DFT results

Calculations on CuMn(SeO4)2 [C2/m] with r²SCAN+U yield a cell volume V (24 atoms) of 308.9 Å³.
With DFT-r2SCAN, we obtain for LiK3Ge2Si2 [Pnma] a cell volume V of 925.8 Å³ and a number of formula units Z of 4.
Calculations on NbTaMg [P4/nmm] with DFT-r2SCAN yield a cell volume V (Z = 2) of 116.8 Å³.
Calculations on InHg2AgSe4 [I-42m] with rev-vdW-DF2 yield a cell volume V (16 atoms) of 475.8 Å³.
With PET-OMAD-S (machine-learned potential), we obtain for YSc2InN4 [I4/mmm] a cell volume V (16 atoms) of 197.7 Å³ and a volume per atom of 12.36 Å³.
With WC, we obtain for GaTiSc2C [P4/mmm] a cell volume V of 81.20 Å³ and a number of formula units Z of 1.
With DFT-r2SCAN, we obtain for BiSnAuNi [P3m1] a cell volume V of 84.16 Å³, a number of formula units Z of 1 and a volume per atom of 21.04 Å³.
With DFT-r2SCAN, we obtain for InTlRb2F6 [Fm-3m] a cell volume V (40 atoms) of 816.4 Å³.
Calculations on Sc2YLaSb2 [Imma] with BEEF-vdW yield a cell volume V (Z = 4) of 655.5 Å³.
Calculations on LaAg2InO2Se2 [P4mm] with DFT-PBEsol yield a cell volume V of 146.9 Å³ and a number of atoms in the cell of 8.
Calculations on GeAsSe [C2/m] with r²SCAN+D3(BJ) yield a cell volume V (12 atoms) of 297.7 Å³.
With DFT-PBEsol, we obtain for Sn7Ge [P-43m] a cell volume V of 267.7 Å³ and a number of formula units Z of 1.
Calculations on β-MoGe2 with rVV10 yield a cell volume V (6 atoms) of 96.08 Å³.
Calculations on Nb2ZrHf2N5 [Immm] with DFT-PBEsol yield a cell volume V (Z = 2) of 221.7 Å³.
With DFT-r2SCAN, we obtain for MoSc4N4 [I4/m] a cell volume V (18 atoms) of 220.1 Å³.
Calculations on CrBeO4 [I-4] with DFT-r2SCAN yield a cell volume V of 177.7 Å³, a number of atoms in the cell of 12 and a volume per atom of 14.81 Å³.
With r²SCAN+U, we obtain for Fe2YGdO6 [Pmc21] a cell volume V (20 atoms) of 230.4 Å³.
Calculations on cotunnite SrF2 with DFT-PBEsol yield a cell volume V (12 atoms) of 174.4 Å³.
With DFT-PBEsol, we obtain for Pd3W2Nb [P4/mmm] a cell volume V of 90.85 Å³ and a number of atoms in the cell of 6.
With DFT-PBEsol, we obtain for TiHfPb2O6 [P4mm] a cell volume V (10 atoms) of 132.8 Å³ and a volume per atom of 13.28 Å³.
Calculations on Pt4Cu3CaO12 [Im-3] with r²SCAN+U yield a cell volume V (Z = 2) of 422.8 Å³ and a volume per atom of 10.57 Å³.
Calculations on Al6Se5S [Cm] with PBE+D3(BJ) yield a cell volume V (24 atoms) of 576.2 Å³.
With DFT-PBEsol, we obtain for SnZnCu2S4 [Pmn21] a cell volume V of 310.9 Å³, a number of atoms in the cell of 16 and a volume per atom of 19.43 Å³.
With r²SCAN+rVV10, we obtain for ZnCoPF [Cmc21] a cell volume V of 1735 Å³ and a number of formula units Z of 36.